Simulation summary

Q: What does r²SCAN+rVV10 give for Ba2RhCu (R3m)?
A: The energy above the hull (EAH) is 0.0 meV atom⁻¹, the cohesion energy is 3.77 eV per atom, the DOS at the Fermi level is 0.33 per eV per atom, the band value of the electronic specific heat coefficient is 3.16 mJ/(mol K²) and the mass density is 5.31 g/cm3.

Task: estimate the r²SCAN+rVV10 result for Br9Mg2PuRb3 (P-3m1, No. 164).
Answer: energy above the hull (EAH) 53 meV atom⁻¹, cohesion energy 3.36 eV per atom, DOS at the Fermi level 0.05 per eV per atom, band value of the electronic specific heat coefficient 1.6 mJ/(mol K²), mass density 4.27 g/cm3 and formation energy E_f calculated with spin–orbit coupling (SOC) -1.790 eV per atom

Q: What does DFT (r2SCAN) give for Mg2Pd3Si2 (R3m, No. 160)?
A: The energy above the hull (EAH) is 77 meV atom⁻¹, the cohesion energy is 4.14 eV per atom, the DOS at the Fermi level is 0.40 per eV per atom, the band value of the electronic specific heat coefficient is 6.51 mJ/(mol K²) and the mass density is 6.44 g/cm3.

Q: What does DFT (r2SCAN) give for Au2CoZr5 (Pbam, No. 55)?
A: The energy above the hull (EAH) is 62 meV atom⁻¹, the cohesion energy is 5.36 eV per atom, the DOS at the Fermi level is 0.93 per eV per atom, the band value of the electronic specific heat coefficient is 17.44 mJ/(mol K²), the mass density is 9.28 g/cm3 and the formation energy E_f calculated with spin–orbit coupling (SOC) is -0.394 eV per atom.

Q: What does DFT (r2SCAN) give for Cu2PtSn (Pmmn, No. 59)?
A: The energy above the hull (EAH) is 117 meV atom⁻¹, the cohesion energy is 4.37 eV per atom, the DOS at the Fermi level is 0.36 per eV per atom, the band value of the electronic specific heat coefficient is 3.44 mJ/(mol K²), the mass density is 12.34 g/cm3 and the formation energy E_f calculated with spin–orbit coupling (SOC) is -0.167 eV per atom.

Task: estimate the DFT (r2SCAN) result for LiO10Pa4 (I4/m, No. 87).
Answer: energy above the hull (EAH) 0.0 meV atom⁻¹, cohesion energy 7.44 eV per atom, DOS at the Fermi level 0.41 per eV per atom, band value of the electronic specific heat coefficient 14.4 mJ/(mol K²), mass density 9.39 g/cm3 and formation energy E_f calculated with spin–orbit coupling (SOC) -3.766 eV per atom

Q: What does DFT (r2SCAN) give for CrIr6Ni5 (C2/m, No. 12)?
A: The energy above the hull (EAH) is 92 meV atom⁻¹, the cohesion energy is 5.79 eV per atom, the DOS at the Fermi level is 1.02 per eV per atom, the band value of the electronic specific heat coefficient is 28.9 mJ/(mol K²), the mass density is 16.47 g/cm3 and the formation energy E_f calculated with spin–orbit coupling (SOC) is -0.015 eV per atom.

Task: estimate the r²SCAN+rVV10 result for AgBrCl6Sb (C2, No. 5).
Answer: energy above the hull (EAH) 135 meV atom⁻¹, cohesion energy 2.35 eV per atom, DOS at the Fermi level 0.20 per eV per atom, band value of the electronic specific heat coefficient 4.23 mJ/(mol K²), mass density 3.23 g/cm3 and formation energy E_f calculated with spin–orbit coupling (SOC) -0.648 eV per atom

Task: estimate the DFT (r2SCAN) result for Ca2Pd5Sn3 (Cmc2_1, No. 36).
Answer: energy above the hull (EAH) 50 meV atom⁻¹, cohesion energy 4.12 eV per atom, DOS at the Fermi level 0.37 per eV per atom, band value of the electronic specific heat coefficient 8.7 mJ/(mol K²), mass density 8.03 g/cm3 and formation energy E_f calculated with spin–orbit coupling (SOC) -0.673 eV per atom

Task: estimate the DFT (r2SCAN) result for YScPdZn (P4mm).
Answer: energy above the hull (EAH) 20 meV atom⁻¹, cohesion energy 4.07 eV per atom, DOS at the Fermi level 0.59 per eV per atom, band value of the electronic specific heat coefficient 5.60 mJ/(mol K²) and mass density 6.33 g/cm3

Q: What does DFT (r2SCAN) give for MnPd14Pt (Amm2, No. 38)?
A: The energy above the hull (EAH) is 15 meV atom⁻¹, the cohesion energy is 4.24 eV per atom, the DOS at the Fermi level is 1.14 per eV per atom, the band value of the electronic specific heat coefficient is 42.9 mJ/(mol K²), the mass density is 12.05 g/cm3 and the formation energy E_f calculated with spin–orbit coupling (SOC) is -0.095 eV per atom.

Task: estimate the DFT (r2SCAN) result for CoGa4La2Sn2 (I4/mmm, No. 139).
Answer: energy above the hull (EAH) 113 meV atom⁻¹, cohesion energy 3.88 eV per atom, DOS at the Fermi level 0.39 per eV per atom, band value of the electronic specific heat coefficient 8.28 mJ/(mol K²), mass density 7.31 g/cm3 and formation energy E_f calculated with spin–orbit coupling (SOC) -0.497 eV per atom

Q: What does DFT (r2SCAN) give for Al7Co2Mg3 (C2/c, No. 15)?
A: The energy above the hull (EAH) is 66 meV atom⁻¹, the cohesion energy is 3.49 eV per atom, the DOS at the Fermi level is 0.36 per eV per atom, the band value of the electronic specific heat coefficient is 10.1 mJ/(mol K²) and the mass density is 3.14 g/cm3.

Task: estimate the DFT (r2SCAN) result for MgPd5Zr4 (P4/mmm, No. 123).
Answer: energy above the hull (EAH) 74 meV atom⁻¹, cohesion energy 5.11 eV per atom, DOS at the Fermi level 0.89 per eV per atom, band value of the electronic specific heat coefficient 20.9 mJ/(mol K²) and mass density 8.45 g/cm3

Task: estimate the DFT (r2SCAN) result for CuNi2O4 (Fd-3m, No. 227).
Answer: energy above the hull (EAH) 0.0 meV atom⁻¹, cohesion energy 4.51 eV per atom, DOS at the Fermi level 0.62 per eV per atom, band value of the electronic specific heat coefficient 10.22 mJ/(mol K²) and mass density 6.09 g/cm3

Task: estimate the DFT (r2SCAN) result for Ti2Zr (Cmcm, No. 63).
Answer: energy above the hull (EAH) 47 meV atom⁻¹, cohesion energy 4.97 eV per atom, DOS at the Fermi level 0.88 per eV per atom, band value of the electronic specific heat coefficient 6.27 mJ/(mol K²) and mass density 5.32 g/cm3